Simulation summary

crystal & space group & case & functional & remark & energy difference ΔE with respect to the Fmmm ordered configuration [meV/atom] \\
\hline
In2Ga & Fmmm & ordered Fmm2 structure & DFT (PBE) & doubtful: it includes the strain energy of another functional's geometry & 0.446 \\